[DFT-LDA] CsKScInCl₆ (R3) (remark: doubtful): effective mass of electrons = 1.47 mₑ
[revPBE0] Hf2Pt2AlSb (I-42d): volume per atom = 21 Å³/atom
[MACE-MPA-0 (machine-learned potential)] HfZrSe3Te (Pm) (remark: doubtful: it includes the strain energy of another functional's geometry): E_form = -1.2 eV per atom
[r2SCAN meta-GGA] WNiIr (Imm2): elastic tensor component C44 = 193 GPa, elastic tensor component C55 = 83.7 GPa, elastic tensor component C66 = 199 GPa
[r2SCAN+SOC] monoclinic As2Se3 (P21/c), electrons: peak relaxation-time-normalized power factor at room temperature = 17 ×10¹⁰ W/(m K² s), peak relaxation-time-normalized power factor at 600 K = 28 ×10¹⁰ W/(m K² s), peak relaxation-time-normalized power factor at 900 K = 36 ×10¹⁰ W/(m K² s)
[r2SCAN shifted to the HSE06 gap] Ca₂NbN₃ (Cmce): refractive index along the a axis at 589 nm = 2.55, refractive index along the b axis at 589 nm = 2.60, refractive index n in the crystallographic c direction at λ = 589 nm = 2.66
[r2SCAN with HSE06 band edges] rock salt magnesium sulfide (Fm3̄m), N atom occupying a S lattice site, in the growth limit that most favours this defect: defect formation energy of the +2 charge state for EF at the valence band edge = 0.77 eV, defect formation energy of the 0 charge state for EF at the valence band edge = 2.25 eV, defect formation energy of the -1 charge state for EF at the valence band edge = 3.10 eV
[a model fitted to full electron-phonon transport (PBEsol, on bands fitted to HSE06's, with spin-orbit coupling)] chalcopyrite magnesium germanium arsenide: maximum p-type power factor (direction-averaged, from a model fitted to full matrix elements) = 13 μW/(cm K²)
[r2SCAN+U] Li₂VCl₄ (Cmmm): energy above hull (E_hull) = 0.0 meV/atom, density = 2.52 g/cm^3
[r2SCAN+rVV10] GeAsP (P2₁), calculated at 300 K: wavenumber below which modes carry 50% of the heat in a polycrystal with 100 nm grains = 59 cm-1, wavenumber below which modes carry 90% of the heat in a polycrystal with 100 nm grains = 124 cm-1
[r2SCAN with HSE06 band edges] Ta3N5 (Cmcm), Cl on N's site, site 8f at 0 0.05 0.12, in equilibrium with the phases into which the crystal would decompose (remark: further charges may be stable): defect formation energy of the +2 charge state for EF at the valence band edge = -1.95 eV, defect formation energy of the +1 charge state for EF at the valence band edge = 0.27 eV, defect formation energy of the 0 charge state for EF at the valence band edge = 2.50 eV
[r2SCAN meta-GGA] Cs₂RbCuF₆ (Fm3̄m): magnetic moment per atom = 0.0 μ_B/atom
[r2SCAN+SOC] CsScGeS₄ (P2₁/m): r2SCAN-calculated gap including spin-orbit effects = 1.99 eV
[r2SCAN meta-GGA] Rb2EuF6 (P-3m1): saturation magnetic polarisation Js = 0.36 T
[r2SCAN+rVV10 with HSE06 band edges] CsErZnSe₃ (Cmcm), antisite Er on the Cs sublattice, in the growth limit that most favours this defect: defect formation energy of the +2 charge state for EF at the valence band edge = -0.48 eV, defect formation energy of the +1 charge state for EF at the valence band edge = 1.71 eV, defect formation energy of the 0 charge state for EF at the valence band edge = 3.67 eV, defect formation energy of the -1 charge state for EF at the valence band edge = 6.05 eV, defect formation energy of the -2 charge state for EF at the valence band edge = 8.75 eV
[r2SCAN meta-GGA] ScTiCo₄ (F4̄3m): partial DOS of Sc 3d states at EF per eV and Sc atom = 0.54, partial DOS of Ti 3d states at EF per eV and Ti atom = 0.85, partial DOS of Co 3d states at EF per eV and Co atom = 0.74
[HSE06 hybrid DFT] boron nitride (BN) (R3m): calculated monolayer band gap = 5.65 eV
[r2SCAN meta-GGA] LaO(O₂) (Cmcm): maximum phonon frequency = 1229 cm-1, mean phonon frequency = 317 cm-1, Debye temperature from the first moment of the phonon density of states = 608 K, widest phononic band gap = 391 cm-1, energy of zero-point lattice vibrations = 59.0 meV/atom, heat capacity per unit mass at constant volume and 298 K = 0.433 J/(g K)
[r2SCAN meta-GGA] Ba₂PtAu₂ (C2/m): imaginary part of the dielectric constant due to interband transitions at 3 eV = 9.1, imaginary part of the dielectric constant due to interband transitions at 5 eV = 4.9
[r2SCAN meta-GGA] Lu₁₅YV₁₆O₆₄ (I4̄m2): calculated E_gap = 3.3 eV
[r2SCAN+U+rVV10] Na2Cu(CO3)2·3H2O (P21/c): paramagnetic Curie–Weiss temperature = 2.5 K
[r2SCAN+rVV10] In₂O₃(100)/SrO₂(001) interface: shortest interatomic distance across the interface = 2.17 Å
[r2SCAN with HSE06 band edges] chalcopyrite Ga₀.₅Al₀.₅N, native N interstitial, in the growth limit that most favours this defect (remark: further charges may be stable): ΔHf (EF = E_VBM + Eg/2) = 5.77 eV
[HSE06 hybrid DFT] Co₅NiCu₂ (Pmm2), Ru atom occupying a Co lattice site (next to 8 Co and 4 Cu), substituted fraction x = 1/20: electronic density of states near the Fermi level (within about 0.4 eV) = 0.276 states/eV per atom, spin polarisation of the electronic states near the Fermi level = -17.88 %, largest atomic spin magnetic moment = 2.135 μB
[r2SCAN+SOC] Cu2ZnSiTeS3 (Cm), holes (remark: The undoped crystal's own electrons and holes change the coefficient by 10 μV/K or more up to 10¹⁸ per cm³ at 900 K, and the second set's often at heavier doping and lower temperature too. Those values hang on the gap, and on giving electrons and holes the same relaxation time. r2SCAN usually makes a gap too narrow. HSE06 gives these bands a gap of 1.84 eV): Seebeck coefficient S at room temperature and doping concentration 1e+18 cm⁻³ = 626 μV/K, Seebeck coefficient S at room temperature and doping concentration 1e+19 cm⁻³ = 428 μV/K, Seebeck coefficient S at room temperature and doping concentration 1e+20 cm⁻³ = 235 μV/K, Seebeck coefficient S at room temperature and doping concentration 1e+21 cm⁻³ = 67 μV/K
[r2SCAN shifted to the HSE06 gap] CaVAsO6 (P-31c): refractive index in the long-wavelength limit = 2.16, ε∞ = 4.66, refractive index at a wavelength of 589 nm = 2.27, birefringence Δn at long wavelengths = 0.182, Δn(589 nm) = 0.213, Abbe value = 13
[r2SCAN meta-GGA] barium orthogermanate (Ba₂GeO₄) (Pnma), calculated at 600 K: lattice thermal conductivity along the a axis = 0.85 W/mK, lattice thermal conductivity along [010] = 1.1 W/mK, lattice thermal conductivity along the c axis = 1.1 W/mK
[the bands' velocities (r2SCAN, with PBEsol's spin-orbit correction)] Ti₂TlC (R3̄m): r2SCAN plasma frequency = 3.77 eV
[r2SCAN meta-GGA] ordered Sr₀.₅Ca₀.₅F₂ (R3̄m): bulk modulus divided by modulus of rigidity = 2.16, longitudinal sound velocity vL = 5.87 km s⁻¹, vt = 3.14 km s⁻¹, average acoustic velocity = 3.51 km s⁻¹, T_Debye = 425 K, minimum lattice thermal conductivity = 1.1 W/mK [measured: Sr0.5Ca0.5F2 (alloy, Fm-3m): Debye temperature 346 K (diffraction, X-ray Debye-Waller factor)]
[rSCAN] NbCoPb (F-43m): volume per atom = 18 Å³/atom
[HSE06 hybrid DFT] Li₂PaGeSe₄ (P2/m): calculated E_gap = 1.3 eV
[r2SCAN meta-GGA] CaAuIn₄ (Cmcm): imaginary part of the dielectric constant due to interband transitions at 0.5 eV = 103, imaginary part of the dielectric constant due to interband transitions at 0.75 eV = 67, imaginary part of the dielectric constant due to interband transitions at 1 eV = 51, imaginary part of the dielectric constant due to interband transitions at 1.25 eV = 47, imaginary part of the dielectric constant due to interband transitions at 1.5 eV = 39, imaginary part of the dielectric constant due to interband transitions at 2 eV = 25